Formula, Symmetry, System, Method, Remark, Result
UNb2O7, Cmcm, -, r²SCAN, -, shear modulus μ 61 GPa; Young's modulus (Y) 166 GPa
Mg3CoO4, Cmmm, -, PBEsol, -, mean atomic volume 9.3 Å³/atom
aluminum nitride/AlGaN (Al content 31.25%) heterostructure on Al0.6875Ga0.3125N(0001), -, -, HSE06+SOC, this method failed a lab check: barrier for holes, VBO (AlN − Al0.3125Ga0.6875N) -0.495 eV
Mg2ZnGa2, Amm2, -, r²SCAN, -, mean atoms-in-molecules (AIM) charge on Mg 1.54 e; mean atoms-in-molecules (AIM) charge on Zn -0.77 e; mean atoms-in-molecules (AIM) charge on Ga -1.16 e
ordered SrCu2Ga1.5Al0.5, P-4m2, -, r²SCAN, -, principal EFG component Vzz at the Sr site 0.97 ×10²¹ V/m²; Sr quadrupolar asymmetry parameter ηQ 0.67; abs(CQ) for Sr 7.12 MHz; max. NQR freq. (Sr) 1.14 MHz; principal EFG component Vzz at the Al site -1.37 ×10²¹ V/m²; Al quadrupolar asymmetry parameter ηQ 0.00
ordered YSb0.2P0.8, R-3m, -, r²SCAN, -, N(EF) with SOC 0.15 per eV per atom
ordered ZrS0.2Se1.8, P3m1, under 3 GPa, HSE06+D3, -, ΔV/V0 -8.873 %
C9H8N3O5SV, P21/m, -, r2SCAN+rVV10, -, O–H nearest-neighbor distance 0.99 Å; C–H nearest-neighbor distance 1.08 Å; shortest N–N distance 1.30 Å; C–O nearest-neighbor distance 1.31 Å; C–N nearest-neighbor distance 1.34 Å; V–O nearest-neighbor distance 1.62 Å
ordered In0.8Ga0.2P0.6Sb0.4, R3m, +1.6% isotropic strain within the (11-20) plane, HSE06, -, mean atomic volume 28.8 Å³/atom
Ba4AuI2Cl, P2/m, -, r2SCAN+rVV10, -, principal EFG component Vzz at the Cl site -1.42 ×10²¹ V/m²; Cl quadrupolar asymmetry parameter ηQ 0.33; abs(CQ) for Cl 2.81 MHz; max. NQR freq. (Cl) 1.43 MHz
CeRu3Si2, P6/mmm, -, r²SCAN, -, Ce magnetic moment 0.66 μB; Ru magnetic moment -0.10 μB
SnIrS4, C2/m, -, r2SCAN+rVV10, -, principal EFG component Vzz at the Sn site -7.32 ×10²¹ V/m²; Sn quadrupolar asymmetry parameter ηQ 0.77
SrSnO3 (strontium tin oxide), C2221, -, r2SCAN shifted to the HSE06 gap, -, "n (E ∥ a, λ = 589 nm) 1.90; real part of the refractive index for E ∥ b at 589 nm 1.90; refractive index nc at 589 nm 1.94"
Lu2CdS4 thiospinel, -, temp. 300 K, r²SCAN, -, cubic anharmonic force as a percentage of the harmonic force at classical thermal displacements 20; % of heat-carrying phonon scattering from 4ph processes 9; percentage of lattice thermal conductivity from wave-like tunnelling 3
V2Pd9Al, P4/mmm, "Ta incorporated on the vanadium sublattice, substitution level 1/8", r²SCAN, -, substitution energy E_sub -1.13 eV
K3AuO (potassium auride oxide), Pm-3m, -, HSE06, -, computed E_gap 1.45 eV
CuGaOS, P21/c, -, HSE06+SOC, -, intrinsic S at 900 K -515 μV K⁻¹
CaRh2Ga2, P4/mbm, -, r²SCAN, -, mean atoms-in-molecules (AIM) charge on Ca 1.29 e; mean atoms-in-molecules (AIM) charge on Rh -0.93 e; mean atoms-in-molecules (AIM) charge on Ga 0.29 e
MoCoGe, Pnma, -, PBEsol+DMFT, -, largest screened d-shell local moment in the paramagnetic phase 0.228 μB; max. d-shell μ_inst 1.796 μB; ratio of the quasiparticle effective mass to the band mass 1.337
SnAsSe3, -, "2D sheet, 2L, θ = 180°, Se atop Se", BEEF-vdW, -, electronic DOS in a window of about ±0.2 eV centered on the Fermi energy 0.602 states/eV per atom; binding energy per unit area between the two layers 0.168 J m-2
Cu2ZrTe2Se, C2/m, negative charge carriers (e⁻), HSE06+SOC, -, (PF/τ)_max (300 K) 6.4 ×10¹⁰ W/(m K² s); (PF/τ)_max (600 K) 15 ×10¹⁰ W/(m K² s); (PF/τ)_max (900 K) 21 ×10¹⁰ W/(m K² s)
C10H12I2N2, P-1, -, r2SCAN+rVV10, -, energy above the convex hull 164 meV per atom; atomization energy per atom 4.64 eV atom⁻¹; density ρ 2.30 g cm⁻³; ΔHf (incl. SOC) -0.114 eV atom⁻¹
TaRuIrZn, F-43m, -, r²SCAN, -, bulk modulus divided by modulus of rigidity 2.10; longitudinal wave velocity 5.33 km/s; vt 2.88 km/s; average speed of sound 3.21 km/s; characteristic Debye temperature Θ 391 K; minimum phonon thermal conductivity 1.0 W m-1 K-1
Sc4Rh3Cu, P4/mmm, -, r²SCAN, -, mean atomic volume 16.7 Å³/atom